First-principles data

GaAlSe3 [Cm] was studied in AM05, where its conventional cell volume (Z = 4) equals 445.8 Å³.

AlGaMgH8 [P2, No. 3] was studied in r2SCAN+rVV10, where its conventional cell volume equals 108.6 Å³ and its number of formula units Z equals 1.

Within r²SCAN, YLiS2 [Cm, No. 8] is found to have a conventional cell volume of 831.6 Å³ and a number of formula units Z of 10.

GaBNP [P3m1, No. 156] was studied in PBEsol, where its conventional cell volume (Z = 1) equals 46.81 Å³ and its volume per atom equals 11.70 Å³.

ZnCd2Mg3Se6 [P3m1, No. 156] was studied in r²SCAN, where its conventional cell volume equals 318.6 Å³ and its number of formula units Z equals 1.

Within r²SCAN, Pt2YBa [P4/mmm, No. 123] is found to have a conventional cell volume (Z = 1) of 97.61 Å³.

Within r²SCAN, Ti24N31 [Cmmm, No. 65] is found to have a conventional cell volume (Z = 2) of 1168 Å³.

GaAl3N4 [Pm, No. 6] was studied in PET-MAD-S 1.6 (machine-learned potential), where its conventional cell volume equals 85.29 Å³ and its number of formula units Z equals 1.

Within HSE06, InMoO4 [I41md, No. 109] is found to have a conventional cell volume of 292.9 Å³ and a number of atoms in the cell of 24.

Within r²SCAN, Zn3BeSeTe3 [Amm2, No. 38] is found to have a conventional cell volume of 408.7 Å³ and a number of atoms in the cell of 16.

Within PBEsol, AlSc2GaO6 [R3, No. 146] is found to have a conventional cell volume (hexagonal axes) of 306.1 Å³ and a number of formula units Z of 3.

Within r²SCAN, LaRhSi2 [Cmcm] is found to have a conventional cell volume of 309.3 Å³ and a number of formula units Z of 4.

In3ScN4 [Cm, No. 8] was studied in PBE, where its conventional cell volume equals 255.4 Å³, its number of formula units Z equals 2 and its volume per atom equals 15.96 Å³.

Within rigid-ion Morse (force field), GeSiO4 [Cmmm, No. 65] is found to have a conventional cell volume of 106.4 Å³ and a number of formula units Z of 2.

Within Stillinger-Weber (force field), ZnHg3S4 [Amm2, No. 38] is found to have a conventional cell volume of 379.9 Å³ and a number of atoms in the cell of 16.

CdMgSSe [P4/mmm, No. 123] was studied in WC, where its conventional cell volume equals 81.86 Å³ and its number of atoms in the cell equals 4.